First-principles data

antiperovskite Ca3NBi
functional: GGA-PBEsol
electron effective mass m*: 0.12 m_0

defect chalcopyrite Al2ZnSe4
functional: r2SCAN, with polar phonons by Feynman's polaron
mp* (large electron polaron): 0.238 m_0